BaIr₂Zn₂ (space group I4/mmm); r2SCAN; plasma frequency: 2.32 eV; rms Fermi velocity: 4.57 ×10⁵ m/s; resistivity times mean free path: 44.6 ×10⁻¹⁶ Ω m²; lowest plasma frequency: 1.87 eV; highest plasma frequency: 3.03 eV; resistivity times mean free path along best axis: 26.6 ×10⁻¹⁶ Ω m²